Computed values

compound	symmetry	method	unit cell volume (18 atoms) [Å³]
monoclinic VFe₂Ni₆	C2/m, #12	r2SCAN	199.3